r2SCAN+rVV10 gives Sn2Se2S (Cmc21) an E_above_hull of 124 meV atom⁻¹, an atomization energy per atom of 3.44 eV per atom, a density of states at the Fermi level of 0.46 per eV per atom, a Sommerfeld constant without mass enhancement of 5.40 mJ/(mol K²), a mass per unit volume of 5.71 g/cm³ and an E_form (SOC) of -0.350 eV per atom.

DFT (r2SCAN) gives Mg4SnSb (P4/mmm) an E_above_hull of 101 meV atom⁻¹, an atomization energy per atom of 2.35 eV per atom, a density of states at the Fermi level of 0.40 per eV per atom, a Sommerfeld constant without mass enhancement of 5.58 mJ/(mol K²), a mass per unit volume of 3.57 g/cm³ and an E_form (SOC) of -0.244 eV per atom.

DFT (r2SCAN) gives α′-Ag3In (Pm-3m) an E_above_hull of 13 meV atom⁻¹, an atomization energy per atom of 2.79 eV per atom, a density of states at the Fermi level of 0.29 per eV per atom, a Sommerfeld constant without mass enhancement of 2.76 mJ/(mol K²) and a mass per unit volume of 9.92 g/cm³.

DFT (r2SCAN) gives BiMgTiO5 (P21/c) an E_above_hull of 129 meV atom⁻¹, an atomization energy per atom of 5.17 eV per atom, a density of states at the Fermi level of 0.17 per eV per atom, a Sommerfeld constant without mass enhancement of 3.12 mJ/(mol K²), a mass per unit volume of 5.42 g/cm³ and an E_form (SOC) of -2.249 eV per atom.